DFT results

crystal	space group	case	measured	functional	remark	result
TiZn₃Ga₃	R3̄m, #166	-	-	r²SCAN, quasi-harmonic to first order, at constant pressure, with the electrons' part, if any	-	r2SCAN isobaric heat capacity at 300 K 170.8 J/(mol K)
LiCuZn₆	Pmm2, #25	-	-	DFT (r2SCAN)	-	energy above hull (E_hull) 16 meV atom⁻¹; atomization energy per atom 1.91 eV atom⁻¹; DOS at the Fermi level 0.21 per eV per atom; unrenormalized Sommerfeld coefficient γ0 4.00 mJ/(mol K²); theoretical density 7.16 g/cm³
a-SiO₂–K₂O–MgO (62.1 mol% SiO₂, 13 mol% K₂O, 24.9 mol% MgO)	-	-	-	r²SCAN+rVV10	a learned potential made the glass	phonon contribution to the entropy at 300 K 2.12 k_B per atom; vibrational zero-point energy 88.5 meV atom⁻¹
Cs₂KTl₂Br₇	I4/mmm, #139	-	-	r²SCAN+rVV10	-	energy above hull (E_hull) 76 meV atom⁻¹; atomization energy per atom 2.80 eV atom⁻¹; DOS at the Fermi level 0.19 per eV per atom; unrenormalized Sommerfeld coefficient γ0 5.3 mJ/(mol K²); theoretical density 4.49 g/cm³; formation enthalpy with spin-orbit coupling -1.321 eV atom⁻¹
Zr₂PdBe₂	P4/mbm, #127	-	-	DFT (r2SCAN)	-	energy above hull (E_hull) 0.0 meV atom⁻¹; atomization energy per atom 5.03 eV atom⁻¹; DOS at the Fermi level 0.63 per eV per atom; unrenormalized Sommerfeld coefficient γ0 7.40 mJ/(mol K²); theoretical density 6.64 g/cm³
LiCa₄InAs₄	P2₁, #4	-	-	a learned potential, harmonic, on a structure that the potential relaxed and DFT didn't	-	ω_upper/ω_lower of the lowest phonon gap (MLIP, 1 if none) 1.06; vibrational zero-point energy calculated with a machine learning force field 31.6 meV atom⁻¹; MLIP vibrational entropy S_vib at 298 K 337 J/(mol K)
NiPd₂As₂	Ibam, #72	-	-	DFT (r2SCAN)	-	energy above hull (E_hull) 0.0 meV atom⁻¹; atomization energy per atom 4.10 eV atom⁻¹; DOS at the Fermi level 0.39 per eV per atom; unrenormalized Sommerfeld coefficient γ0 4.60 mJ/(mol K²); theoretical density 9.12 g/cm³
Zr₃TiRh₄	P4/mmm, #123	-	-	DFT (r2SCAN)	-	energy above hull (E_hull) 96 meV atom⁻¹; atomization energy per atom 6.22 eV atom⁻¹; DOS at the Fermi level 1.20 per eV per atom; unrenormalized Sommerfeld coefficient γ0 22.56 mJ/(mol K²); theoretical density 9.04 g/cm³
Ga₄B₆O₁₅	R3, #146	-	-	DFT (r2SCAN)	-	isochoric heat capacity CV at T = 50 K 32 J/(mol K); isochoric heat capacity CV at T = 100 K 120 J/(mol K); isochoric heat capacity CV at T = 200 K 265 J/(mol K); isochoric heat capacity CV at T = 298 K 362 J/(mol K); isochoric heat capacity CV at T = 600 K 512 J/(mol K); isochoric heat capacity CV at T = 1000 K 575 J/(mol K)
Mg₃MoO₆	R3, #146	-	-	DFT (r2SCAN)	-	vibrational entropy at 50 K 4 J/(mol K); vibrational entropy at 100 K 26 J/(mol K); vibrational entropy at 200 K 93 J/(mol K); vibrational entropy at 298 K 157 J/(mol K); vibrational entropy at 600 K 304 J/(mol K); vibrational entropy at 1000 K 424 J/(mol K)
HgAg₂SiS₄	I4̄2m, #121	-	-	DFT-PBEsol	-	lowest Γ-point phonon frequency excluding acoustic modes (imaginary reported as negative) 24.97 cm⁻¹; average linear thermal expansion coefficient at 300 K 3.938 ×10⁻⁶ K⁻¹; macroscopic Grüneisen parameter at 300 K 0.469; molar heat capacity at constant pressure and 300 K 179.92 J/(mol K); entropy at 298.15 K 292.64 J/(mol K)
Ag₂GaBS₄	I4̄, #82	-	-	DFT-PBEsol	-	lowest Γ-point phonon frequency excluding acoustic modes (imaginary reported as negative) 31.42 cm⁻¹; mean clamped-ion dielectric constant 7.771; average linear thermal expansion coefficient at 300 K 6.396 ×10⁻⁶ K⁻¹; macroscopic Grüneisen parameter at 300 K 0.843; molar heat capacity at constant pressure and 300 K 171.68 J/(mol K); entropy at 298.15 K 236.24 J/(mol K)
SrAu₃Ga₄	P4/mmm, #123	-	-	r²SCAN, harmonic, at constant volume	-	Cv (r2SCAN, harmonic, T = 298 K) 194.4 J/(mol K)
FeCoAl₁₂	Amm2, #38	-	-	DFT (r2SCAN)	-	vibrational entropy at 50 K 17 J/(mol K); vibrational entropy at 100 K 76 J/(mol K); vibrational entropy at 200 K 220 J/(mol K); vibrational entropy at 298 K 335 J/(mol K); vibrational entropy at 600 K 561 J/(mol K); vibrational entropy at 1000 K 736 J/(mol K)
SrAu₂Ga₂	P4/nmm, #129	-	-	DFT (r2SCAN)	-	isochoric heat capacity CV at T = 50 K 64.5 J/(mol K); isochoric heat capacity CV at T = 100 K 101.0 J/(mol K); isochoric heat capacity CV at T = 200 K 118.0 J/(mol K); isochoric heat capacity CV at T = 298 K 121.5 J/(mol K); isochoric heat capacity CV at T = 600 K 124.0 J/(mol K); isochoric heat capacity CV at T = 1000 K 124.5 J/(mol K)
Sr₂CuO₄	I4/mmm, #139	-	-	PBEsol+DMFT	-	Sommerfeld coefficient 2.030 mJ/(mol K²)
Hf₃InC	Cmcm, #63	-	-	DFT (r2SCAN)	-	energy above hull (E_hull) 16 meV atom⁻¹; atomization energy per atom 6.46 eV atom⁻¹; DOS at the Fermi level 0.50 per eV per atom; unrenormalized Sommerfeld coefficient γ0 5.90 mJ/(mol K²); theoretical density 12.05 g/cm³; formation enthalpy with spin-orbit coupling -0.644 eV atom⁻¹
La₂MnPt₃Sb₄	P4̄m2, #115	-	-	DFT (r2SCAN)	-	energy above hull (E_hull) 119 meV atom⁻¹; atomization energy per atom 4.73 eV atom⁻¹; DOS at the Fermi level 0.32 per eV per atom; unrenormalized Sommerfeld coefficient γ0 7.5 mJ/(mol K²); theoretical density 10.07 g/cm³; formation enthalpy with spin-orbit coupling -0.878 eV atom⁻¹
ZrV₂S₄Se₂	P3̄m1, #164	-1.5% biaxial strain in the (0001) plane	-	PBEsol+DMFT	-	Sommerfeld coefficient 43.569 mJ/(mol K²)
CaO	P63/mmc	-	CaO (Fm-3m): linear thermal expansion coefficient = 13.8 10⁻⁶/K (273 to 1973 K), linear thermal expansion coefficient = 13 10⁻⁶/K (ceramic, 293 to 1273 K), Grüneisen parameter = 1.31; CaO (lime, Fm-3m): heat capacity = 42.8 J/(mol K) (298 K)	DFT-PBEsol	-	lowest Γ-point phonon frequency excluding acoustic modes (imaginary reported as negative) 200.5 cm⁻¹; average linear thermal expansion coefficient at 300 K 9.352 ×10⁻⁶ K⁻¹; linear thermal expansion coefficient perpendicular to the c axis at 300 K 7.767 ×10⁻⁶ K⁻¹; CTE ∥ c at 300 K 12.52 ×10⁻⁶ K⁻¹; macroscopic Grüneisen parameter at 300 K 1.219; molar heat capacity at constant pressure and 300 K 42.08 J/(mol K)
HfTiNbGa	Cmm2	-	-	PBEsol+DMFT	-	Sommerfeld coefficient 10.796 mJ/(mol K²)
SrCoAgGe	P4/nmm, #129	-	-	DFT (r2SCAN)	-	energy above hull (E_hull) 124 meV atom⁻¹; atomization energy per atom 3.57 eV atom⁻¹; DOS at the Fermi level 0.47 per eV per atom; unrenormalized Sommerfeld coefficient γ0 4.40 mJ/(mol K²); theoretical density 6.22 g/cm³
ReGa4	Im-3m	-	-	DFT (r2SCAN)	-	energy above hull (E_hull) 0.0 meV atom⁻¹; atomization energy per atom 3.92 eV atom⁻¹; DOS at the Fermi level 0.36 per eV per atom; unrenormalized Sommerfeld coefficient γ0 4.25 mJ/(mol K²); theoretical density 8.12 g/cm³; formation enthalpy with spin-orbit coupling -0.130 eV atom⁻¹
FrAgCl3	Pm-3m	-	-	r²SCAN+rVV10	-	energy above hull (E_hull) 0.0 meV atom⁻¹; DOS at the Fermi level 0.26 per eV per atom; unrenormalized Sommerfeld coefficient γ0 3.00 mJ/(mol K²); theoretical density 5.37 g/cm³; formation enthalpy with spin-orbit coupling -1.381 eV atom⁻¹